DFT results

* BeAsP (Pna21, no. 33): HSE06 cell volume (12 atoms) 213.0 Å³